{"compound": "Ba3Bi2(PO4)4(110) slab", "space_group": "C2/c", "system": "top layer O (out of 3 O), then 2 O (out of 3 O) and Ba", "method": "r2SCAN meta-GGA", "filled surface states above valence top [eV]": 0.61, "empty surface states below conduction bottom [eV]": 0.17, "tensile surface stress averaged over directions [N/m]": 0.3}